When HfOs (Pm-3m) is calculated with r²SCAN + SOC (remark: The undoped crystal's own electrons and holes change the coefficient by 10 μV/K or more up to 10²¹ per cm³ at 300 K, up to 10²¹ at 600 K and up to 10²¹ at 900 K, and the second set's often at heavier doping and lower temperature too. Those values hang on the overlap, and on giving electrons and holes the same relaxation time. HSE06 gives these bands no gap), the intrinsic carrier concentration n_i at T = 300 K is 1.3e+21 cm⁻³, the intrinsic carrier concentration n_i at T = 600 K is 1.3e+21 cm⁻³ and the intrinsic carrier concentration n_i at T = 900 K is 1.3e+21 cm⁻³.

We ran HSE06 + SOC on CdY₂Ge₂ (P4/mbm) and found that its intrinsic carrier concentration n_i at T = 300 K is 1.2e+21 cm⁻³, its intrinsic carrier concentration n_i at T = 600 K is 1.2e+21 cm⁻³ and its intrinsic carrier concentration n_i at T = 900 K is 1.3e+21 cm⁻³.

We ran HSE06 + SOC on ordered MoSe₁.₅S₀.₅ (P3m1) and found that its intrinsic carrier concentration n_i at T = 600 K is 8.9e+14 cm⁻³ and its intrinsic carrier concentration n_i at T = 900 K is 8.5e+16 cm⁻³.

When PtRb₂C₂ (P3̄m1) is calculated with HSE06 + SOC, the intrinsic carrier concentration n_i at T = 900 K is 2.9e+16 cm⁻³.

When Cd₂GeP₄ (Pnma) is calculated with HSE06 + SOC, the intrinsic carrier concentration n_i at T = 600 K is 3.6e+14 cm⁻³ and the intrinsic carrier concentration n_i at T = 900 K is 4.3e+16 cm⁻³.

We ran HSE06 + SOC on Ag₃SiP₇ (P2₁/m) and found that its intrinsic carrier concentration n_i at T = 600 K is 6.1e+15 cm⁻³ and its intrinsic carrier concentration n_i at T = 900 K is 2.8e+17 cm⁻³.

When Al₃AgAs₂Se₂ (P4̄m2) is calculated with r²SCAN + SOC, the intrinsic carrier concentration n_i at T = 900 K is 3.1e+15 cm⁻³.

We ran HSE06 + SOC on Hg2ZnTe3 (Cc) and found that its intrinsic carrier concentration n_i at T = 300 K is 9.9e+14 cm⁻³, its intrinsic carrier concentration n_i at T = 600 K is 1.2e+17 cm⁻³ and its intrinsic carrier concentration n_i at T = 900 K is 8.4e+17 cm⁻³.

We ran r²SCAN + SOC on PbIF (P4/nmm) and found that its intrinsic carrier concentration n_i at T = 900 K is 1e+15 cm⁻³.

We ran r²SCAN + SOC on PtK₂Te₂ (Immm) (remark: The undoped crystal's own electrons and holes change the coefficient by 10 μV/K or more up to 10¹⁹ per cm³ at 900 K, and the second set's often at heavier doping and lower temperature too. Those values, of which some even have their sign reversed, hang on the gap, and on giving electrons and holes the same relaxation time. r2SCAN usually makes a gap too narrow. HSE06 gives these bands a gap of 1.39 eV) and found that its intrinsic carrier concentration n_i at T = 600 K is 2.2e+16 cm⁻³ and its intrinsic carrier concentration n_i at T = 900 K is 9.8e+17 cm⁻³.

We ran HSE06 + SOC on Cu2HgSnTe3S (Cm) and found that its intrinsic carrier concentration n_i at T = 300 K is 2.5e+16 cm⁻³, its intrinsic carrier concentration n_i at T = 600 K is 1.1e+18 cm⁻³ and its intrinsic carrier concentration n_i at T = 900 K is 5.3e+18 cm⁻³.

When B2 RuZr is calculated with r²SCAN + SOC (remark: The undoped crystal's own electrons and holes change the coefficient by 10 μV/K or more up to 10²¹ per cm³ at 300 K, up to 10²¹ at 600 K and up to 10²¹ at 900 K, and the second set's often at heavier doping and lower temperature too. Those values hang on the overlap, and on giving electrons and holes the same relaxation time. HSE06 gives these bands no gap), the intrinsic carrier concentration n_i at T = 300 K is 3.2e+21 cm⁻³, the intrinsic carrier concentration n_i at T = 600 K is 3.3e+21 cm⁻³ and the intrinsic carrier concentration n_i at T = 900 K is 3.3e+21 cm⁻³.